CaLaZnSn (F4̄3m) | r²SCAN | mean Bader effective charge Q_B of Ca: 1.33 e | mean Bader effective charge Q_B of La: 1.26 e | mean Bader effective charge Q_B of Zn: -0.88 e | mean Bader effective charge Q_B of Sn: -1.71 e
BaAlTaO5 (C2/c) | r²SCAN | mean Bader effective charge Q_B of Ba: 1.61 e | mean Bader effective charge Q_B of Al: 2.56 e | mean Bader effective charge Q_B of Ta: 3.06 e | mean Bader effective charge Q_B of O: -1.45 e
Sr₂YSbO₆ (R3̄) | r²SCAN | mean Bader effective charge Q_B of Sr: 1.63 e | mean Bader effective charge Q_B of Y: 2.22 e | mean Bader effective charge Q_B of Sb: 3.06 e | mean Bader effective charge Q_B of O: -1.42 e
AgAlTeSe (Cc) | r2SCAN+rVV10 | mean Bader effective charge Q_B of Ag: 0.25 e | mean Bader effective charge Q_B of Al: 2.12 e | mean Bader effective charge Q_B of Te: -1.09 e | mean Bader effective charge Q_B of Se: -1.28 e
Tl₄CaCd₃F₁₂ (Im3̄m) | r²SCAN | mean Bader effective charge Q_B of Tl: 0.88 e | mean Bader effective charge Q_B of Ca: 1.66 e | mean Bader effective charge Q_B of Cd: 1.50 e | mean Bader effective charge Q_B of F: -0.81 e
Ba3In2TeO9 (Immm) | r²SCAN | mean Bader effective charge Q_B of Ba: 1.59 e | mean Bader effective charge Q_B of In: 1.99 e | mean Bader effective charge Q_B of Te: 3.41 e | mean Bader effective charge Q_B of O: -1.35 e
MnPd₂Zn (I4/mmm) | r²SCAN | mean Bader effective charge Q_B of Mn: 0.88 e | mean Bader effective charge Q_B of Pd: -0.62 e | mean Bader effective charge Q_B of Zn: 0.36 e
Li₃Sb₁₁S₁₈ (P1) | r2SCAN+rVV10 | mean Bader effective charge Q_B of Li: 0.90 e | mean Bader effective charge Q_B of Sb: 1.27 e | mean Bader effective charge Q_B of S: -0.92 e
GdZnGe (P6₃/mmc) | r²SCAN | mean Bader effective charge Q_B of Gd: 1.53 e | mean Bader effective charge Q_B of Zn: -0.31 e | mean Bader effective charge Q_B of Ge: -1.22 e
Sr₃Fe₂O₅ (Immm) | r2SCAN+U | mean Bader effective charge Q_B of Sr: 1.56 e | mean Bader effective charge Q_B of Fe: 1.24 e | mean Bader effective charge Q_B of O: -1.43 e
In₂AsSe (P4/mmm) | r²SCAN | mean Bader effective charge Q_B of In: 0.89 e | mean Bader effective charge Q_B of As: -0.87 e | mean Bader effective charge Q_B of Se: -0.92 e
Rb₂PdF₆ (Fm3̄m) | r²SCAN | mean Bader effective charge Q_B of Rb: 0.92 e | mean Bader effective charge Q_B of Pd: 1.85 e | mean Bader effective charge Q_B of F: -0.62 e
Cu₁₂Ga₃Ge (P4/mmm) | r²SCAN | mean Bader effective charge Q_B of Cu: -0.05 e | mean Bader effective charge Q_B of Ga: 0.24 e | mean Bader effective charge Q_B of Ge: -0.12 e
Ce₃NiSiS₇ (P6₃) | r²SCAN | mean Bader effective charge Q_B of Ce: 1.90 e | mean Bader effective charge Q_B of Ni: 0.35 e | mean Bader effective charge Q_B of Si: 2.71 e | mean Bader effective charge Q_B of S: -1.25 e
K2TaCl6 (Fm-3m) | r2SCAN+rVV10 | mean Bader effective charge Q_B of K: 0.89 e | mean Bader effective charge Q_B of Ta: 2.29 e | mean Bader effective charge Q_B of Cl: -0.68 e
Zr₂Mn₃Sn (P6₃/mmc) | r²SCAN | mean Bader effective charge Q_B of Zr: 1.14 e | mean Bader effective charge Q_B of Mn: -0.37 e | mean Bader effective charge Q_B of Sn: -1.17 e